Calculated properties

At the r2SCAN meta-GGA level, VAl10 [Fd-3m] shows a Bader partial charge averaged over V sites of -0.44 e and a Bader partial charge averaged over Al sites of 0.04 e.
At the r2SCAN+U level, CaLaO$_6$Pu [P$\bar{3}$1c] shows a Bader partial charge averaged over Ca sites of 1.59 e, a Bader partial charge averaged over La sites of 2.27 e, a Bader partial charge averaged over Pu sites of 2.75 e and a Bader partial charge averaged over O sites of -1.10 e.
At the r2SCAN meta-GGA level, ScZr5Zn4 [P4/mmm] shows a Bader partial charge averaged over Sc sites of 1.07 e, a Bader partial charge averaged over Zr sites of 0.68 e and a Bader partial charge averaged over Zn sites of -1.11 e.
According to r2SCAN meta-GGA, NbPd$_{12}$Y$_3$ [P4/mmm] has a Bader partial charge averaged over Y sites of 1.73 e, a Bader partial charge averaged over Nb sites of 1.52 e and a Bader partial charge averaged over Pd sites of -0.56 e.
According to r2SCAN+U, MoRbF$_4$ [P2$_1$/c, no. 14] has a Bader partial charge averaged over Rb sites of 0.92 e, a Bader partial charge averaged over Mo sites of 2.18 e and a Bader partial charge averaged over F sites of -0.78 e.
According to r2SCAN meta-GGA, Al$_2$LaPdRh [P4/nmm] has a Bader partial charge averaged over La sites of 1.57 e, a Bader partial charge averaged over Rh sites of -1.93 e, a Bader partial charge averaged over Pd sites of -2.60 e and a Bader partial charge averaged over Al sites of 1.48 e.
At the r2SCAN meta-GGA level, KNaHfS3 [C2/m] shows a Bader partial charge averaged over K sites of 0.80 e, a Bader partial charge averaged over Na sites of 0.86 e, a Bader partial charge averaged over Hf sites of 2.29 e and a Bader partial charge averaged over S sites of -1.32 e.
According to r2SCAN meta-GGA, Rh$_3$TaZn$_2$ [P4/mmm] has a Bader partial charge averaged over Ta sites of 1.53 e, a Bader partial charge averaged over Rh sites of -0.77 e and a Bader partial charge averaged over Zn sites of 0.39 e.